r²SCAN predicts that Co₂Ta₂Ti₃ [C2/m, monoclinic] has a magnitude of CQ(Co) of 50.7 MHz and a frequency of the uppermost Co NQR line of 9.69 MHz.
r²SCAN gives AsO₄Sm [I4₁/a, tetragonal] a magnitude of CQ(O) of 8.38 MHz and a frequency of the uppermost O NQR line of 2.49 MHz.